Cr30 P19 U2 (P$\bar{6}$); DFT (r2SCAN); U 6d PDOS at E$_{F}$ (states/eV/U atom): 0.30; U 5f PDOS at E$_{F}$ (states/eV/U atom): 1.54; Cr 3d PDOS at E$_{F}$ (states/eV/Cr atom): 0.68; P 3p PDOS at E$_{F}$ (states/eV/P atom): 0.11
HgCdS2 (I-42d); r2SCAN+rVV10; first-neighbor distance r(Cd–S): 2.53 Å; first-neighbor distance r(Hg–S): 2.55 Å
ordered CdGe$_{0.5}$Si$_{0.5}$As$_{2}$ (I$\bar{4}$), external pressure of 3 GPa; HISS; calculated minimum direct band gap: 1.703 eV
O1 Po1 U1 (P4/nmm); r2SCAN+rVV10; absolute local spin moment on U including SOC: 1.74 μ_B; spin contribution to the total magnetic moment with SOC: 1.96 μB per formula unit
Mg2Rh (I4/mcm), Ag substituting for Mg, 1 in 16; DFT (r2SCAN); a-axis lattice constant: 6.145 Å; lattice constant c: 5.824 Å; average of the 4 shortest interatomic distances from the doping site: 2.736 Å; ΔV/V (per-atom volumes): -0.353 %
MnRuIr3 (C2/m); DFT (r2SCAN); largest local spin moment inside an integration sphere: 3.50 μ_B
Mg1 N4 Nb2 Sc1 (P2/m); DFT (r2SCAN); first-neighbor distance r(Nb–N): 2.18 Å; first-neighbor distance r(Mg–N): 2.19 Å; first-neighbor distance r(Sc–N): 2.21 Å
Ba5 Sn1 Te6 (C2/m), tellurium vacancy (VTe), Wyckoff position 4i (0.26, 0, 0.74), at the chemical potential limit that most favours the defect; r2SCAN+rVV10 with HSE06 band edges (remark: further charges may be stable); E$_{form}$ at the VBM (q = +2): 0.07 eV; E$_{form}$ at the VBM (q = +1): 1.57 eV; E$_{form}$ at the VBM (q = 0): 3.39 eV
Cu3 Ho1 O8 Pb2 Sr2 (P2$_{1}$/c); r2SCAN+U (remark: 4f levels left out); energy above the ground-state hull: 5 meV per atom; volumetric mass density: 7.77 g/cm3; non-4f contribution to the total magnetic moment: 0.00 μB per formula unit; formation enthalpy with spin-orbit coupling: -1.986 eV per atom
BaCu2F8 (C2); hybrid DFT (HSE06); calculated direct band gap: 3.55 eV; calculated band gap in the presence of spin-orbit coupling: 3.41 eV
Fe2 Mn1 Pt5 (I4/mmm); PET-OMat-S (machine-learned potential) (remark: not the ground state); min. optical phonon freq. at Γ (imag. as negative): 70.90 cm-1
Ga$_{0.4}$O$_{0.6}$ glass, copper at an interstitial site (Cu$_{\mathrm{i}}$); hybrid DFT (HSE06) (remark: this method failed its lab check; a learned potential made the glass); standard deviation of the (+2/+1) charge transition level above the VBM across sites: 0.39 eV
Ge$_{0.25}$Cd$_{0.75}$Se (P6$_{3}$mc), substitutionally disordered alloy; hybrid DFT (HSE06) (remark: The cell didn't keep the structure that is given, since its atoms moved up to 1.9 Å from their sites and it was strained by 5%, so its values are those of a distorted form); calculated band gap: 1.5 eV
In1 Nb2 S4 (Imm2); DFT (r2SCAN); shear modulus: 28.0 GPa; elastic modulus: 70.6 GPa; transverse contraction ratio: 0.26; volumetric mass density: 4.58 g/cm3; bulk modulus under hydrostatic loading: 43.9 GPa; universal anisotropy index A^U: 4.1
O6 Ta2 V1 (C2/m); r2SCAN+U and HSE06; static dielectric constant ε$_{0}$: 13
Cu4 Sc3 Zr1 (P4/mmm), (100) surface plane, top layer Sc$_{3}$Zr, then 4 Cu; DFT (r2SCAN); E$_{vac}$ − E$_{F}$: 3.5 eV
C2 S2 Sc1 Y3 (P3m1); DFT (r2SCAN); incompressibility: 115 GPa
LaMn2O6 (P-31m); hybrid DFT (HSE06); cell volume per atom: 12 Å3/atom
Fe1 Mn2 O4 (I4$_{1}$/amd); r2SCAN+U; electric field gradient V$_{zz}$ at O: -2.69 ×10²¹ V/m²; EFG asymmetry parameter η at the O site: 0.20; absolute value of eQV_zz/h at the oxygen nucleus: 1.66 MHz; highest O NQR frequency: 0.495 MHz
Nb2Te3 (C2/m); r2SCAN+rVV10; calculated band gap: 0.0 eV
Al1 Au1 Ta2 (Pmmm); DFT (r2SCAN); ω$_{p}$: 4.20 eV; root-mean-square Fermi velocity: 4.92 ×10⁵ m/s; λ × ρ$_{0}$: 15.0 ×10⁻¹⁶ Ω m²; minimum plasma frequency: 2.94 eV; largest principal value of ω$_{p}$: 5.21 eV; resistivity–mean free path product along the best axis: 10.5 ×10⁻¹⁶ Ω m²
amorphous HfSiO4, Cd on Si's site; hybrid DFT (HSE06) (remark: this method failed its lab check; a learned potential made the glass); standard deviation of the (0/-1) charge transition level above the VBM across sites: 0.19 eV; standard deviation of the (-1/-2) charge transition level above the VBM across sites: 0.48 eV; standard deviation of the (0/-2) charge transition level above the VBM across sites: 0.29 eV
Gd3 La13 O24 (P1); DFT (r2SCAN); incompressibility: 123 GPa
La2 O1 Se2 (Ibam); DFT (r2SCAN); ratio of bulk to shear moduli (K/G): 2.55; longitudinal sound velocity: 4.28 km s⁻¹; transverse acoustic velocity: 2.17 km s⁻¹; Debye-averaged speed of sound: 2.44 km s⁻¹; Θ$_{D}$: 250 K; minimum lattice thermal conductivity: 0.57 W/mK
Co1 Fe1 P2 Zr1 (I$\bar{4}$m2); DFT (r2SCAN); P 3p PDOS per atom integrated over occupied states: 3.6; occupied P 3p band centre relative to E$_{F}$: -5.66 eV
Mn6 Pt1 Rh5 (Immm); DFT (r2SCAN); total DOS at the Fermi energy calculated with SOC: 0.53 per eV per atom; E$_{coh}$ (SOC): 4.70 eV per atom
Li4Ca2MgSi2N6 (C2/m), Mg on Li's site, in the growth that favours it most; r2SCAN with HSE06 band edges (remark: further charges may be stable); E$_{form}$ at the VBM (q = +1): -1.89 eV
Pd4 Sn2 Sr1 (P4$_{2}$/mnm); DFT (r2SCAN); first-neighbor distance r(Pd–Sn): 2.67 Å; first-neighbor distance r(Sr–Sn): 3.23 Å
B2 HfRh; DFT (r2SCAN); ε″ (interband, 0.5 eV): 27; ε″ (interband, 0.75 eV): 19; ε″ (interband, 1 eV): 8.6; ε″ (interband, 1.25 eV): 10; ε″ (interband, 1.5 eV): 10; ε″ (interband, 2 eV): 4.8
Br9 P2 Rb3 (P$\bar{3}$m1); r2SCAN+rVV10; average QTAIM atomic volume of Rb: 28.5 Å3; average QTAIM atomic volume of P: 14.1 Å3; average QTAIM atomic volume of Br: 35.3 Å3
Cu1 Ni1 (P6$_{3}$/mmc), neutral copper on the nickel site (CuNi), 36-atom host supercell; DFT-PBEsol; spin polarisation near the Fermi level: -16.00 %; largest local spin magnetic moment μ$_{spin}$: 0.216 μ_B
R-3m LiPb(11-20) on F-43m ErNiSb(110); r2SCAN+rVV10 (remark: this method failed a lab check: work of separation); work of separation per unit area: 1.56 J/m²